{"compound": "SrPdSn2Ge", "space_group": "I4mm", "method": "r²SCAN", "average Sr Bader charge [e]": 1.42, "average Pd Bader charge [e]": -0.92, "average Sn Bader charge [e]": 0.03, "average Ge Bader charge [e]": -0.56}
{"compound": "Fe3Pd13", "space_group": "Amm2", "method": "r²SCAN", "average Fe Bader charge [e]": 0.84, "average Pd Bader charge [e]": -0.19}
{"compound": "HfZr3N", "space_group": "Pm-3m", "method": "r²SCAN", "average Hf Bader charge [e]": -0.55, "average Zr Bader charge [e]": 0.86, "average N Bader charge [e]": -2.02}
{"compound": "C26H24Br2CuN4O8", "space_group": "P-1", "method": "r2SCAN+rVV10", "average N Bader charge [e]": -1.33, "average H Bader charge [e]": 0.26, "average Cu Bader charge [e]": 1.22, "average C Bader charge [e]": 0.32, "average O Bader charge [e]": -1.25, "average Br Bader charge [e]": -0.10}